{"compound": "rock-salt SrO", "method": "MACE-MPA-0 (machine-learned potential)", "unit cell volume [Å³]": 140.4, "number of atoms in the cell": 8}
{"compound": "high tridymite (SiO2)", "method": "r2SCAN meta-GGA", "unit cell volume (Z = 4) [Å³]": 202.8}